DFT results

Within r²SCAN+D3(BJ), trigonal Li2ThBr6 [P-31m, No. 162] is found to have a volume of the conventional unit cell of 264.4 Å³, a number of atoms in the cell of 9 and a volume per atom of 29.38 Å³. Within r²SCAN+U, Fe$_{7}$Ti$_{4}$O$_{18}$ [P3, trigonal] is found to have a unit-cell volume of 325.1 Å³ and a number of formula units Z of 1. Within DFT (PBEsol), WTi$_{3}$N$_{4}$ [Cmm2, orthorhombic] is found to have a unit cell volume (Z = 2) of 153.3 Å³. CaAlOsO5 [C2/c] was studied in r²SCAN+rVV10, where its unit cell volume (32 atoms) equals 382.4 Å³. Within PET-OMAD-S (machine-learned potential), Ti5Si [Cmmm] is found to have a unit cell volume of 187.1 Å³ and a number of formula units Z of 2. (H3O)2HfF6 [P-3m1] was studied in r²SCAN+rVV10, where its volume of the conventional unit cell (Z = 1) equals 185.4 Å³. Within DFT (r2SCAN), betaII-Li$_{2}$MnSiO$_{4}$ is found to have a conventional cell volume of 166.9 Å³, a number of atoms in the cell of 16 and a volume per atom of 10.43 Å³. Within DFT (r2SCAN), ZrNi$_{2}$Sn [P6$_{3}$/mmc, hexagonal] is found to have a unit cell volume (Z = 2) of 126.7 Å³. Within DFT (PBEsol), SrLa$_{2}$PbO$_{6}$ [R$\bar{3}$, rhombohedral] is found to have a unit cell volume (hexagonal axes) of 495.2 Å³, a number of atoms in the cell of 30 and a volume per atom of 16.51 Å³. VTaGe [I4/mmm] was studied in DFT (r2SCAN), where its unit cell volume (Z = 4) equals 194.2 Å³. Within DFT (PBEsol), WRu$_{2}$Ir [Cmcm, orthorhombic] is found to have a conventional cell volume of 223.7 Å³ and a number of atoms in the cell of 16. TaTe4 [P4/mcc] was studied in WC, where its unit cell volume equals 286.4 Å³ and its number of atoms in the cell equals 10. Ca4Be5B2N8 [Cmm2] was studied in DFT (PBE), where its unit cell volume equals 415.0 Å³, its number of formula units Z equals 2 and its volume per atom equals 10.92 Å³. BaInBO$_{3}$F$_{2}$ [P$\bar{6}$2c, hexagonal] was studied in DFT (PBEsol), where its cell volume V (16 atoms) equals 210.0 Å³. Within DFT (PBEsol), YTaO4 [P-4m2] is found to have a conventional cell volume (6 atoms) of 67.47 Å³ and a volume per atom of 11.24 Å³. Within r²SCAN+rVV10, Tl$_{2}$AgPdCl$_{6}$ [I4/m, tetragonal] is found to have a conventional cell volume of 489.8 Å³ and a number of atoms in the cell of 20. Pd2HgAg [C2/m] was studied in DFT (PBE), where its unit cell volume (Z = 2) equals 138.1 Å³. Within PET-MAD-S 1.6 (machine-learned potential), NaF [P6$_{3}$/mmc, hexagonal] is found to have a unit cell volume of 59.06 Å³ and a number of atoms in the cell of 4. Within rigid-ion Morse (force field), Ca2ZrO4 [Pbam] is found to have a unit cell volume (14 atoms) of 189.3 Å³. Within DFT (PBEsol), Hf2ZrC3 [P2/m] is found to have a volume of the unit cell of 148.6 Å³ and a number of formula units Z of 2. Within DFT (r2SCAN), MoRh$_{16}$Pt$_{7}$ [Cm, monoclinic] is found to have a unit-cell volume (Z = 2) of 683.0 Å³ and a volume per atom of 14.23 Å³. ZrVFe$_{3}$Co [R3m, rhombohedral] was studied in DFT (PBEsol) (remark: doubtful), where its unit-cell volume (hexagonal axes) equals 223.3 Å³ and its number of formula units Z equals 3. As3PS6 [P21] was studied in rVV10, where its unit cell volume equals 475.0 Å³, its number of formula units Z equals 2 and its volume per atom equals 23.75 Å³. Within DFT (r2SCAN), Mo3ReSi8 [Pmn21] is found to have a unit-cell volume (Z = 2) of 335.0 Å³ and a volume per atom of 13.96 Å³. Cu$_{15}$TiMo$_{8}$O$_{32}$ [P1, triclinic] was studied in DFT (r2SCAN), where its cell volume V (Z = 1) equals 763.8 Å³. Within PET-OMat-S (machine-learned potential), Pd$_{3}$Pt$_{5}$Se$_{8}$ [P1, triclinic] is found to have a unit cell volume (16 atoms) of 327.2 Å³. TlUVO$_{6}$ [P2$_{1}$/c, monoclinic] was studied in DFT (r2SCAN), where its conventional cell volume (Z = 4) equals 612.4 Å³ and its volume per atom equals 17.01 Å³. LiGaSe2 [P-3m1] was studied in PET-OMAD-S+D3(BJ) (machine-learned potential), where its cell volume (Z = 1) equals 72.03 Å³. SnGe2S5 [R3m] was studied in r²SCAN+rVV10, where its cell volume V (hexagonal axes) equals 2320 Å³ and its number of atoms in the cell equals 96. Mg$_{4}$Zr$_{5}$Zn [P4mm, tetragonal] was studied in DFT (r2SCAN), where its volume of the unit cell equals 219.1 Å³ and its number of formula units Z equals 1. Mg$_{2}$CdZnS$_{4}$ [P$\bar{4}$m2, tetragonal] was studied in DFT (r2SCAN), where its unit cell volume equals 180.1 Å³, its number of formula units Z equals 1 and its volume per atom equals 22.51 Å³. Within DFT (r2SCAN), SrCd$_{2}$As$_{2}$ [P$\bar{3}$m1, trigonal] is found to have a cell volume of 129.8 Å³, a number of atoms in the cell of 5 and a volume per atom of 25.96 Å³.